DFT results

* tetrapotassium hexaniobate (Pna2₁): DFT-HSE06 formation energy from the elements -2.67 eV atom⁻¹
* NbMoW2Ru4Co8 (I4mm), at 2.5 GPa: DFT-r2SCAN cell length a 5.198 Å, lattice constant c 14.54 Å, crystallographic density D_x 12.11 g/cm3, mean distance to the closest neighbouring atom 2.531 Å, shortest Nb–neighbor distance in the first coordination shell 2.545 Å, maximum first-shell Nb–neighbour separation r_max 2.681 Å
* PaRuV2O8 (Cmmm): r²SCAN+U magnitude of the Ru spin magnetic moment with spin-orbit coupling 0.61 Bohr magnetons, magnitude of the V spin magnetic moment with spin-orbit coupling 0.82 Bohr magnetons
* Sc₅O₂ (1 0 0) (C2/c): DFT-r2SCAN electron work function 3.01 eV
* amorphous W₆₂Zr₂₁N₁₇: DFT-r2SCAN (remark: a learned potential made the glass; some cells are partly ordered; not converged) thermoelectric power (TEP) at 300 K -0.5 μV/K
* amorphous O₆₀Sr₂₀Ti₂₀: r²SCAN+rVV10 (remark: a learned potential made the glass) harmonic specific heat at 100 K 0.241 J/g·K, harmonic specific heat at 150 K 0.349 J/g·K, harmonic specific heat at 200 K 0.427 J/g·K, harmonic specific heat at 250 K 0.485 J/g·K, harmonic specific heat at 300 K 0.527 J/g·K, harmonic specific heat at 400 K 0.581 J/g·K
* YNi₂Si (Pnma): DFT-r2SCAN C44 48.6 GPa, C55 73.5 GPa, C66 61.5 GPa
* VNi₅Ga₄ (P4/mmm): DFT-r2SCAN net spin moment 0.21 μB per atom
* Cu₅SnO₄(BO₃)₂ (P2₁/c): r²SCAN+U volume 10.3 Å³/atom
* PbSn₂Br₆ (R-3m): r²SCAN+rVV10 distance to the convex hull 49 meV atom⁻¹, crystal binding energy relative to isolated atoms 2.96 eV atom⁻¹, crystallographic density D_x 4.98 g/cm3, formation energy E_f calculated with spin–orbit coupling (SOC) -0.818 eV atom⁻¹
* C₉H₁₆BNS (Cc): r²SCAN+rVV10 average net Bader charge per C atom 0.04 e, average net Bader charge per H atom -0.03 e, average net Bader charge per B atom 1.91 e, average net Bader charge per N atom -1.25 e, average net Bader charge per S atom -0.52 e
* cubic yttrium oxide, calcium–calcium complex (Ca_Y–Ca_Y): DFT-r2SCAN metastable (0/-) charge transition level above the VBM 0.17 eV, metastable (-/2-) charge transition level above the VBM 0.51 eV
* MoRu₃ (P6₃/mmc): DFT-r2SCAN square root of the Fermi-surface average of v_F² 4.14 10⁵ m/s, plasma frequency for light polarized along a 4.99 eV, plasma frequency along the b axis 4.99 eV, plasma energy along the c direction 6.80 eV
* Tl₂H₂Te (R-3m): r²SCAN+rVV10 shifted to the HSE06 gap computed excess of the optical onset over the energy gap 1.08 eV, threshold energy for direct absorption of 10 per micrometer 1.80 eV, direct-transition absorption coefficient α(589 nm) 14 per μm, maximum theoretical PV efficiency for a 0.5-micrometer-thick absorber (direct absorption only) 6.6 %
* Hg4Se3S (Cc): r²SCAN+D3(BJ) strong-absorption edge at α = 10 × 10⁴ cm⁻¹ 2.363 eV, optical constant n at 589 nm 3.553, optical constant n at 193 nm 1.224, imaginary part of the refractive index at 193 nm 1.905
* Ag₃Au (Pmmn): DFT-r2SCAN interband contribution to ε_2 at 3 eV 3.5, interband contribution to ε_2 at 5 eV 3.9